First-principles data

We ran r²SCAN+rVV10 on Rb3PaPu2S6 (space group C2/m, no. 12) and found that its ΔEf is -1.9 eV atom⁻¹.
We ran BLYP on LiEuPSe4 (space group Ama2, no. 40) (remark: it relaxed far from the starting structure) and found that its ΔEf is -0.9 eV atom⁻¹.
We ran r²SCAN+rVV10 on a configurationally random alloy of Mo0.95Mn0.05Te2 (space group P6_3/mmc, no. 194) and found that its ΔEf is -0.3 eV atom⁻¹.
We ran rev-vdW-DF2 on Po3Te2 (space group R-3m) and found that its ΔEf is 0.0 eV atom⁻¹.
When TaCo2B (space group P2_1/c, no. 14) is calculated with r2SCAN, the ΔEf is -0.4 eV atom⁻¹.
When EuPd2(SO4)4 (space group C2/m, no. 12) is calculated with r2SCAN, the ΔEf is -1.4 eV atom⁻¹.
When Ba2Rh2Zn (space group R-3m, no. 166) is calculated with HSE06, the ΔEf is -0.4 eV atom⁻¹.
We ran r2SCAN on ScHf2Ir2PtSb3 (space group P3m1, no. 156) and found that its ΔEf is -1.1 eV atom⁻¹.
When MnSTe (space group F-43m, no. 216) is calculated with HSE06, the ΔEf is 0.1 eV atom⁻¹.
We ran BEEF-vdW on MgAgP (space group P4/nmm) and found that its ΔEf is -0.2 eV atom⁻¹.
We ran r2SCAN on Pb2CdSn3Se6 (space group C2/m, no. 12) and found that its ΔEf is -0.5 eV atom⁻¹.
We ran r2SCAN on Ca2LaPd (space group Pnma, no. 62) and found that its ΔEf is -0.4 eV atom⁻¹.
When TmAu3 (space group I4/mmm, no. 139) is calculated with r2SCAN, the ΔEf is -0.7 eV atom⁻¹.
When Mg2Zn2Se3S (space group Pc, no. 7) is calculated with r2SCAN, the ΔEf is -1.2 eV atom⁻¹.
We ran r2SCAN on hexagonal BaVSe3 and found that its ΔEf is -1.5 eV atom⁻¹.
We ran r²SCAN+rVV10 on PdC4N2H6Br2 (space group P2_1/c, no. 14) and found that its ΔEf is -0.1 eV atom⁻¹.
We ran r2SCAN on BaSr2CaPt (space group P4/mmm, no. 123) and found that its ΔEf is -0.4 eV atom⁻¹.
When Na2ScBO4 (space group I-4, no. 82) is calculated with r2SCAN, the ΔEf is -2.6 eV atom⁻¹.
When MgIrRhAl (space group F-43m, no. 216) is calculated with LDA, the ΔEf is -0.8 eV atom⁻¹.
We ran PBEsol on Ru4AuGa5 (space group P4/mmm, no. 123) and found that its ΔEf is -0.3 eV atom⁻¹.
When KEuSiS4 (space group P2_1, no. 4) is calculated with rVV10, the ΔEf is -1.4 eV atom⁻¹.
When Y3Pt2Ge3 (space group Cmcm) is calculated with r2SCAN, the ΔEf is -1.2 eV atom⁻¹.
We ran r²SCAN+rVV10 on Cs2FeSe2 (space group Ibam, no. 72) and found that its ΔEf is -1.1 eV atom⁻¹.
We ran HSE06 on Yb6NbO12 (space group R-3, no. 148) and found that its ΔEf is -2.6 eV atom⁻¹.